DFT results

Compound & Symmetry & Method & Volume of the unit cell [Å³] & Number of atoms in the cell \\
\hline
LiPd$_4$In$_3$ & Im$\bar{3}$m & r2SCAN & 266.1 & 16 \\